At the HSE06 level, Rb2HgFeBr6 (C2/m) shows a calculated band gap of 1.77 eV.

According to LDA, Si-site Co (CoSi) (site 2 of 2) in Pd2Si (palladium silicide) (No. 157) (sublattice concentration 1/9) has a density of states within about 0.4 eV of the Fermi level of 0.406 states/eV per atom, a spin polarisation near the Fermi level of -23.69 %, a net spin moment of the cell of 2.808 μB and a largest spin moment on one atom of 1.877 μB.

At the r²SCAN+rVV10 level, Pt2SnBi2 (P21/m) shows a mean Bader basin volume (Pt) of 23.4 Å³, a mean Bader basin volume (Sn) of 19.8 Å³ and a mean Bader basin volume (Bi) of 29.0 Å³.

At the r2SCAN level, Nb2VO3 (niobium vanadium oxide) (No. 123) shows a largest atomic moment of 1.30 μB, a magnetisation of 0.00 T, a size of the spin polarisation at Fermi level of 0.00 % and a lead of parallel spins over the best other order of -91 meV per magnetic atom.

According to r²SCAN+rVV10, Ga4BiAs3 (P-43m) has a mean linear thermal expansion (1000 K) of 7.5 ppm/K and a mean linear thermal expansion (1300 K) of 7.5 ppm/K.

According to r2SCAN, Mg4AuGa (P4/mmm) has a permittivity at 633 nm (ε1) of -12 and a permittivity at 633 nm (ε2) of 8.4.

According to r²SCAN+rVV10, LaOBr on GaS has a binding energy of 11.0 meV/Å², a spacing of 3.46 Å and an interface dipole of -0.0324 eV.

At the r²SCAN+rVV10 level, amorphous Ge22Sb13S44Se21 (remark: a learned potential made the glass) shows a harmonic heat capacity (100 K) of 0.233 J/(g K), a harmonic heat capacity (150 K) of 0.294 J/(g K), a harmonic heat capacity (200 K) of 0.329 J/(g K), a harmonic heat capacity (250 K) of 0.350 J/(g K), a harmonic heat capacity (300 K) of 0.364 J/(g K) and a harmonic heat capacity (400 K) of 0.378 J/(g K).